monoclinic Cu₃NiO₉P₂ [P2₁/c] by HSE06 => largest unsigned sphere-projected magnetic moment among nickel sites 1.74 Bohr magnetons, largest unsigned sphere-projected magnetic moment among copper sites 0.76 Bohr magnetons, largest unsigned sphere-projected magnetic moment among oxygen sites 0.14 Bohr magnetons
Mn3TiO8 [P63mc] by HSE06 => largest unsigned sphere-projected magnetic moment among manganese sites 2.66 Bohr magnetons
Bi3TiO7 [C2221] by HSE06 => largest unsigned sphere-projected magnetic moment among oxygen sites 0.25 Bohr magnetons
C14H8CuF4O5 [P-1] by HSE06 => largest unsigned sphere-projected magnetic moment among copper sites 0.75 Bohr magnetons